First-principles data

formula	symmetry	functional	result
Tl₂KCsI₄	P2/m	r2SCAN+rVV10	electron density of states mass 0.51 m_e; effective density of conduction states at 300 K 9.1e+18 per cm³; distance to the next conduction band 0.60 eV; hole mass 1.9 m_e; hole density of states mass 3.7 m_e; effective density of valence states at 300 K 1.8e+20 per cm³
ReHCl₆	P-1	r2SCAN+rVV10	electron density of states mass 5.8 m_e; effective density of conduction states at 300 K 3.5e+20 per cm³; distance to the next conduction band of its spin 0.62 eV; hole mass 6.4 m_e; hole density of states mass 6.2 m_e; effective density of valence states at 300 K 3.9e+20 per cm³
C₁₃H₁₂N₄O₂	P2₁/m	r2SCAN+rVV10	electron density of states mass 1.8 m_e; effective density of conduction states at 300 K 6.2e+19 per cm³; distance to the next conduction band 0.58 eV; hole mass 4.4 m_e; hole density of states mass 3.8 m_e; effective density of valence states at 300 K 1.9e+20 per cm³
LiNaCsSb	P2₁/m	r2SCAN+rVV10	electron density of states mass 0.22 m_e; effective density of conduction states at 300 K 2.6e+18 per cm³; distance to the next conduction band 0.43 eV; hole mass 0.64 m_e; hole density of states mass 1.4 m_e; effective density of valence states at 300 K 4.4e+19 per cm³
(NH₄)₂Nd₂(CO₃)(C₂O₄)₃·2H₂O	P-1	r2SCAN+rVV10	electron density of states mass 8.5 m_e; effective density of conduction states at 300 K 6.3e+20 per cm³; distance to the next conduction band 0.08 eV; hole mass 4.2 m_e; hole density of states mass 6.0 m_e; effective density of valence states at 300 K 3.7e+20 per cm³
Al₂Na₂Te₃S	C2	r2SCAN+rVV10	electron density of states mass 0.30 m_e; effective density of conduction states at 300 K 4.1e+18 per cm³; distance to the next conduction band 0.26 eV; hole mass 1.2 m_e; hole density of states mass 1.6 m_e; effective density of valence states at 300 K 4.8e+19 per cm³
Ba2NdNbO6	C2/m	r²SCAN	electron density of states mass 1.4 m_e; effective density of conduction states at 300 K 4.3e+19 per cm³; distance to the next conduction band 0.09 eV; hole mass 3.5 m_e; hole density of states mass 11 m_e; effective density of valence states at 300 K 9.3e+20 per cm³
Cs2AmF8	I4/mmm	r²SCAN	electron density of states mass 7.3 m_e; effective density of conduction states at 300 K 4.9e+20 per cm³; distance to the next conduction band of its spin 0.00 eV; distance to the conduction bottom of the other spin 1.45 eV; hole density of states mass 21 m_e; effective density of valence states at 300 K 2.4e+21 per cm³
YSc3O6	Ia-3	r²SCAN	electron density of states mass 1.1 m_e; effective density of conduction states at 300 K 2.8e+19 per cm³; distance to the next conduction band 0.61 eV; hole mass 3.4 m_e; hole density of states mass 8.0 m_e; effective density of valence states at 300 K 5.7e+20 per cm³
In₃Na₂KCl₆	C2/m	r2SCAN+rVV10	electron density of states mass 1.9 m_e; effective density of conduction states at 300 K 6.6e+19 per cm³; distance to the next conduction band 0.30 eV; hole mass 6.7 m_e; hole density of states mass 9.0 m_e; effective density of valence states at 300 K 6.8e+20 per cm³
Hg2Mo2O7	P2/c	r²SCAN	electron density of states mass 4.0 m_e; effective density of conduction states at 300 K 2e+20 per cm³; distance to the next conduction band 0.00 eV; hole mass 2.6 m_e; hole density of states mass 3.3 m_e; effective density of valence states at 300 K 1.5e+20 per cm³
Tl₂SiSeS₂	P-1	r2SCAN+rVV10	electron density of states mass 0.89 m_e; effective density of conduction states at 300 K 2.1e+19 per cm³; distance to the next conduction band 0.66 eV; hole mass 0.77 m_e; hole density of states mass 1.8 m_e; effective density of valence states at 300 K 6.3e+19 per cm³
FeSr₂AsO₆	Fm-3m	r2SCAN+U	electron density of states mass 5.0 m_e; effective density of conduction states at 300 K 2.8e+20 per cm³; distance to the next conduction band of its spin 0.13 eV; hole mass 1.6 m_e; hole density of states mass 2.9 m_e; effective density of valence states at 300 K 1.3e+20 per cm³
Ba2ZnNpO6	Fm-3m	r²SCAN	electron density of states mass 30 m_e; effective density of conduction states at 300 K 4.1e+21 per cm³; distance to the next conduction band of its spin 0.00 eV; hole density of states mass 35 m_e; effective density of valence states at 300 K 5.1e+21 per cm³; distance to the next valence band of its spin 0.16 eV
Na2YGaCl6	R3	r2SCAN+rVV10	electron density of states mass 8.1 m_e; effective density of conduction states at 300 K 5.8e+20 per cm³; distance to the next conduction band 0.04 eV; hole mass 3.7 m_e; hole density of states mass 3.7 m_e; effective density of valence states at 300 K 1.8e+20 per cm³
CsAcMnS4	P21/m	r2SCAN+rVV10	electron density of states mass 11 m_e; effective density of conduction states at 300 K 8.9e+20 per cm³; distance to the next conduction band of its spin 0.00 eV; hole mass 12 m_e; hole density of states mass 9.0 m_e; effective density of valence states at 300 K 6.8e+20 per cm³
CdCaP₂O₇	P-1	r²SCAN	electron density of states mass 0.53 m_e; effective density of conduction states at 300 K 9.6e+18 per cm³; distance to the next conduction band 2.05 eV; hole mass 4.8 m_e; hole density of states mass 4.8 m_e; effective density of valence states at 300 K 2.7e+20 per cm³
C₁₂H₁₀CoN₄O₆V₂	P-1	r2SCAN+rVV10	electron density of states mass 11 m_e; effective density of conduction states at 300 K 9.2e+20 per cm³; distance to the next conduction band of its spin 0.05 eV; hole density of states mass 14 m_e; effective density of valence states at 300 K 1.3e+21 per cm³; distance to the next valence band of its spin 0.04 eV
CuPbRbF₆	Imma	r²SCAN	electron density of states mass 7.6 m_e; effective density of conduction states at 300 K 5.2e+20 per cm³; distance to the next conduction band of its spin 0.60 eV; hole mass 2.4 m_e; hole density of states mass 3.4 m_e; effective density of valence states at 300 K 1.5e+20 per cm³
boron thiophosphate	I222	r2SCAN+rVV10	electron density of states mass 1.8 m_e; effective density of conduction states at 300 K 6.1e+19 per cm³; distance to the next conduction band 0.93 eV; hole mass 1.6 m_e; hole density of states mass 3.0 m_e; effective density of valence states at 300 K 1.3e+20 per cm³
UTlK₂S₄	P2/m	r2SCAN+rVV10	electron density of states mass 17 m_e; effective density of conduction states at 300 K 1.8e+21 per cm³; distance to the next conduction band of its spin 0.02 eV; hole mass 1.0 m_e; hole density of states mass 1.3 m_e; effective density of valence states at 300 K 3.8e+19 per cm³
C₄H₇Al₃FN₂O₁₂P₃	P-1	r2SCAN+rVV10	electron density of states mass 14 m_e; effective density of conduction states at 300 K 1.3e+21 per cm³; distance to the next conduction band 0.13 eV; hole density of states mass 19 m_e; effective density of valence states at 300 K 2.1e+21 per cm³; distance to the next valence band 0.23 eV
NaScSiO4	Pnma	r²SCAN	electron density of states mass 1.6 m_e; effective density of conduction states at 300 K 4.9e+19 per cm³; distance to the next conduction band 0.13 eV; hole mass 3.5 m_e; hole density of states mass 7.5 m_e; effective density of valence states at 300 K 5.2e+20 per cm³
LiK₃SiO₄	P2₁/c	r²SCAN	electron density of states mass 0.50 m_e; effective density of conduction states at 300 K 8.9e+18 per cm³; distance to the next conduction band 1.30 eV; hole mass 15 m_e; hole density of states mass 11 m_e; effective density of valence states at 300 K 9.5e+20 per cm³
PuKS₂	R-3m	r2SCAN+rVV10	electron density of states mass 14 m_e; effective density of conduction states at 300 K 1.3e+21 per cm³; distance to the next conduction band of its spin 0.06 eV; distance to the conduction bottom of the other spin 0.99 eV; hole mass 0.68 m_e; hole density of states mass 0.60 m_e
Li6Te2S	I4/mmm	r²SCAN	electron density of states mass 0.72 m_e; effective density of conduction states at 300 K 1.5e+19 per cm³; distance to the next conduction band 0.62 eV; hole mass 0.73 m_e; hole density of states mass 2.5 m_e; effective density of valence states at 300 K 1e+20 per cm³
VCrMg₁₄O₁₆	Pmmm	r2SCAN+U	electron density of states mass 4.3 m_e; effective density of conduction states at 300 K 2.3e+20 per cm³; distance to the next conduction band of its spin 0.15 eV; hole mass 2.1 m_e; hole density of states mass 3.8 m_e; effective density of valence states at 300 K 1.8e+20 per cm³
BaSrYBiO6	F-43m	r²SCAN	electron density of states mass 1.2 m_e; effective density of conduction states at 300 K 3.2e+19 per cm³; distance to the next conduction band 2.37 eV; hole mass 2.2 m_e; hole density of states mass 6.8 m_e; effective density of valence states at 300 K 4.4e+20 per cm³
MnK₂CsBr₅	I4/mcm	r2SCAN+U+rVV10	electron density of states mass 2.1 m_e; effective density of conduction states at 300 K 7.8e+19 per cm³; distance to the next conduction band of its spin 0.04 eV; hole mass 3.9 m_e; hole density of states mass 3.1 m_e; effective density of valence states at 300 K 1.4e+20 per cm³
Ta₂Ba₄O₉	C2/c	r²SCAN	electron density of states mass 1.2 m_e; effective density of conduction states at 300 K 3.4e+19 per cm³; distance to the next conduction band 0.12 eV; hole mass 3.5 m_e; hole density of states mass 5.6 m_e; effective density of valence states at 300 K 3.3e+20 per cm³
KSbO3	R-3	r²SCAN	electron density of states mass 0.47 m_e; effective density of conduction states at 300 K 8.1e+18 per cm³; distance to the next conduction band 2.96 eV; hole mass 8.7 m_e; hole density of states mass 24 m_e; effective density of valence states at 300 K 3e+21 per cm³
Sr₄GeN₄	C2/c	r²SCAN	electron density of states mass 0.30 m_e; effective density of conduction states at 300 K 4.1e+18 per cm³; distance to the next conduction band 0.79 eV; hole mass 2.2 m_e; hole density of states mass 5.3 m_e; effective density of valence states at 300 K 3.1e+20 per cm³